DFT results

According to r2SCAN, harmonic, tetragonal AgCdBeInTe₄ [I4̄] has a ratio of the lowest phonon gap's upper edge to its lower by r2SCAN (1 if there is no gap) of 2.22, a zero-point energy by r2SCAN of 25.8 meV per atom and a vibrational entropy at 298 K by r2SCAN of 338.4 J/(mol K).

According to r2SCAN, harmonic, trigonal Ti₃CrAl₂ [P3̄m1] has a ratio of the lowest phonon gap's upper edge to its lower by r2SCAN (1 if there is no gap) of 1.06, a zero-point energy by r2SCAN of 45.4 meV per atom and a vibrational entropy at 298 K by r2SCAN of 145.2 J/(mol K).